Computed values

PET-OMat-S (machine-learned potential) predicts that W4Ti in R-3m has a volume of the conventional unit cell (hexagonal axes) of 241.1 Å³, a number of atoms in the cell of 15 and a volume per atom of 16.08 Å³.
r²SCAN+rVV10 gives orthorhombic InAsTe<sub>3</sub> in Pnma, orthorhombic a volume of the conventional unit cell of 629.8 Å³, a number of atoms in the cell of 20 and a volume per atom of 31.49 Å³.